Computed values

[r2SCAN] zirconium ruthenium silicide ZrRuSi (space group P21/m, no. 11): volume of the conventional unit cell = 289.7 Å³, number of formula units Z = 6
[PW91] Ca3Ag intermetallic (space group Pm-3m, no. 221): volume of the conventional unit cell = 128.1 Å³, number of atoms in the cell = 4
[MACE-MPA-0 (machine-learned potential)] iron nickel boride Fe2NiB3 (space group Cmcm, no. 63): volume of the conventional unit cell = 187.6 Å³, number of atoms in the cell = 24
[PET-MAD-S 1.6 (machine-learned potential)] titanium tungsten ruthenium carbide TiWRuC (space group P-6m2, no. 187): volume of the conventional unit cell (8 atoms) = 101.1 Å³, volume per atom = 12.64 Å³